Ba3Np2O9Sc [Cm], neptunium-237 Mössbauer spectra; r2SCAN; ⟨δ⟩ relative to NpAl2: -26 mm/s